Computed values

At the DFT-PBE level, Si2CGe (R3m, rhombohedral) shows a conventional cell volume (hexagonal axes, Z = 3) of 186.0 Å³.

According to DFT-r2SCAN, Ni5Sr (Cmcm, orthorhombic) has a conventional cell volume of 362.4 Å³, a number of atoms in the cell of 24 and a volume per atom of 15.10 Å³.

According to DFT-PBEsol, Ni5Co6 (P-1, triclinic) has a conventional cell volume of 114.3 Å³ and a number of formula units Z of 1.

According to DFT-r2SCAN, AlFeNb6 (Pm-3, cubic) has a conventional cell volume of 135.8 Å³ and a number of formula units Z of 1.

According to revPBE+D3(BJ), germanium oxide (Fm-3m, cubic) has a conventional cell volume of 110.0 Å³ and a number of atoms in the cell of 12.

At the r2SCAN0 level, Cu2Cs3I5 (Pnma, orthorhombic) shows a conventional cell volume (Z = 4) of 1743 Å³.

At the vdW-DF3-opt1 level, Zn3S2Se (Imm2, orthorhombic) shows a conventional cell volume (Z = 2) of 242.6 Å³.

At the DFT-r2SCAN level, Ta2NiPt (P4mm) shows a conventional cell volume (4 atoms) of 62.00 Å³.

At the PET-OMat-S (machine-learned potential) level, Sr2Ag (Pnnm) shows a conventional cell volume (6 atoms) of 263.3 Å³ and a volume per atom of 43.89 Å³.

At the r2SCAN+D3(BJ) level, Zn2RhScLa2 (I4/mmm, tetragonal) shows a conventional cell volume of 533.0 Å³ and a number of atoms in the cell of 24.

At the HSEsol level, cesium nitrite (Amm2, orthorhombic) shows a conventional cell volume (Z = 2) of 158.8 Å³.

According to r2SCAN+U, Cu2SnO4 (P-1) has a conventional cell volume (Z = 1) of 83.02 Å³.

At the DFT-r2SCAN level, Ru2BaO5 (P-6m2, hexagonal) shows a conventional cell volume (Z = 8) of 815.4 Å³.

According to rigid-ion Morse (force field), SnTiLi4O6 (C2/m, monoclinic) has a conventional cell volume of 239.8 Å³ and a number of formula units Z of 2.

According to SevenNet-l3i5 (machine-learned potential), TaMoN2 (P3m1) has a conventional cell volume of 84.39 Å³ and a number of atoms in the cell of 8.

According to PET-OMat-S (machine-learned potential), rock-salt HgSe (Fm-3m) has a conventional cell volume (8 atoms) of 196.1 Å³ and a volume per atom of 24.51 Å³.